DFT results

formula	space group	method	result
Tl3AsO4	P63	r2SCAN+rVV10	conventional cell volume 314.7 Å³; number of atoms in the cell 16
Be4Se3S	P-43m	GFN1-xTB (tight binding)	cell volume V (8 atoms) 130.8 Å³
Ti5Co4Al	P4/mmm	DFT-r2SCAN	conventional cell volume 139.1 Å³; number of formula units Z 1
CdBa2Sb2	Cmc2_1, no. 36	DFT-r2SCAN	unit-cell volume 771.0 Å³; number of formula units Z 4
NbV3C4	Cmmm, no. 65	DFT-r2SCAN	volume of the conventional unit cell (16 atoms) 152.9 Å³
cubic SiP2O7	Pa-3, no. 205	BLYP	volume of the conventional unit cell 470.4 Å³; number of formula units Z 4
Sc4P3	R-3m, no. 166	r2SCAN+rVV10	volume of the conventional unit cell (hexagonal axes, Z = 3) 422.5 Å³; volume per atom 20.12 Å³
MoHfN2	P-3m1, no. 164	DFT-r2SCAN	cell volume V 43.60 Å³; number of formula units Z 1
Ac2S2Te	P-3m1, no. 164	PET-MAD-S 1.6+D3(BJ) (machine-learned potential)	volume of the unit cell 161.3 Å³; number of formula units Z 1; volume per atom 32.26 Å³
Cu2BeBrCl3	Cm, no. 8	PET-OMat-S (machine-learned potential)	unit cell volume 303.2 Å³; number of formula units Z 2
In2Cd3MgCa6	I4mm, no. 107	DFT-r2SCAN	volume of the unit cell 682.3 Å³; number of formula units Z 2; volume per atom 28.43 Å³
CdHgSe2	R3m	DFT-PBEsol	volume of the conventional unit cell (hexagonal axes) 687.2 Å³; number of formula units Z 6
InGaTe2	I222	WC	conventional cell volume 468.4 Å³; number of formula units Z 4
A15 SnZr3	Pm-3n, no. 223	DFT-r2SCAN	cell volume (8 atoms) 179.1 Å³; volume per atom 22.39 Å³
gamma-Si3N4	Fd-3m, no. 227	LAK	unit-cell volume (56 atoms) 463.1 Å³
Ga2PtTi	Cmcm, no. 63	DFT-r2SCAN	volume of the conventional unit cell 253.6 Å³; number of atoms in the cell 16
Au3Ag	Pmm2	SevenNet-l3i5 (machine-learned potential)	conventional cell volume (Z = 1) 72.46 Å³; volume per atom 18.11 Å³
OsSe6	C2/m	r2SCAN+rVV10	volume of the conventional unit cell 315.4 Å³; number of atoms in the cell 14
CdVO3	Cmcm	DFT-r2SCAN	volume of the conventional unit cell 323.1 Å³; number of atoms in the cell 20; volume per atom 16.15 Å³
MnSr16Ge15O48	Fm-3m, no. 225	r2SCANh	volume of the conventional unit cell 3482 Å³; number of formula units Z 4
Pb3SnO8	Pm, no. 6	DFT-r2SCAN	volume of the unit cell (12 atoms) 155.6 Å³
Zn2SSe	P3m1, no. 156	Stillinger-Weber (force field)	unit-cell volume 85.69 Å³; number of formula units Z 1; volume per atom 21.42 Å³
Y4Te3Se4	C2/m, no. 12	DFT (LDA)	cell volume V (22 atoms) 613.1 Å³; volume per atom 27.87 Å³
CoFr3O3	P2_1/m, no. 11	r2SCAN+U+rVV10	volume of the unit cell (14 atoms) 367.2 Å³